Simulation summary

Zr5BiP2 in I4/mcm was studied in r2SCAN, where its plasma frequency equals 2.38 eV, its rms Fermi velocity ⟨v_F²⟩^(1/2) equals 3.06 ×10⁵ m/s, its λ × ρ0 equals 27.8 ×10⁻¹⁶ Ω m², its smallest principal plasma frequency equals 2.14 eV, its largest principal plasma frequency equals 2.80 eV and its ρ × λ (best axis) equals 20.4 ×10⁻¹⁶ Ω m².
La2Pd6B in P-3m1 was studied in r2SCAN, where its plasma frequency equals 3.34 eV, its rms Fermi velocity ⟨v_F²⟩^(1/2) equals 5.83 ×10⁵ m/s, its λ × ρ0 equals 26.9 ×10⁻¹⁶ Ω m², its smallest principal plasma frequency equals 3.10 eV, its largest principal plasma frequency equals 3.78 eV and its ρ × λ (best axis) equals 20.7 ×10⁻¹⁶ Ω m².
Within r2SCAN, TiPd5Cu2 in Pbam is found to have a plasma frequency of 3.72 eV, an rms Fermi velocity ⟨v_F²⟩^(1/2) of 4.70 ×10⁵ m/s, a λ × ρ0 of 19.0 ×10⁻¹⁶ Ω m², a smallest principal plasma frequency of 2.81 eV, a largest principal plasma frequency of 4.71 eV and a ρ × λ (best axis) of 13.3 ×10⁻¹⁶ Ω m².
Within r2SCAN, Nb5Ga2As in I4/mcm is found to have a plasma frequency of 2.26 eV, an rms Fermi velocity ⟨v_F²⟩^(1/2) of 3.58 ×10⁵ m/s, a λ × ρ0 of 37.3 ×10⁻¹⁶ Ω m², a smallest principal plasma frequency of 2.20 eV, a largest principal plasma frequency of 2.29 eV and a ρ × λ (best axis) of 37.1 ×10⁻¹⁶ Ω m².
Ca2FeO4 in Pbam was studied in r2SCAN+U, where its plasma frequency equals 0.29 eV, its rms Fermi velocity ⟨v_F²⟩^(1/2) equals 1.30 ×10⁵ m/s, its λ × ρ0 equals 916 ×10⁻¹⁶ Ω m², its smallest principal plasma frequency equals 0.19 eV, its largest principal plasma frequency equals 0.40 eV and its ρ × λ (best axis) equals 461 ×10⁻¹⁶ Ω m².
CoPd5Pt6 in Immm was studied in r2SCAN, where its plasma frequency equals 5.25 eV, its rms Fermi velocity ⟨v_F²⟩^(1/2) equals 3.61 ×10⁵ m/s, its λ × ρ0 equals 7.94 ×10⁻¹⁶ Ω m², its smallest principal plasma frequency equals 4.98 eV, its largest principal plasma frequency equals 5.56 eV and its ρ × λ (best axis) equals 7.14 ×10⁻¹⁶ Ω m².
Within r2SCAN, LaYB12 in Fm-3m is found to have a plasma frequency of 5.83 eV, an rms Fermi velocity ⟨v_F²⟩^(1/2) of 10.5 ×10⁵ m/s and a λ × ρ0 of 15.7 ×10⁻¹⁶ Ω m².
Within r2SCAN, Mn2Au4Zn3 in C2/m is found to have a plasma frequency of 4.96 eV, an rms Fermi velocity ⟨v_F²⟩^(1/2) of 6.17 ×10⁵ m/s, a λ × ρ0 of 13.8 ×10⁻¹⁶ Ω m², a smallest principal plasma frequency of 4.41 eV, a largest principal plasma frequency of 5.21 eV and a ρ × λ (best axis) of 12.5 ×10⁻¹⁶ Ω m².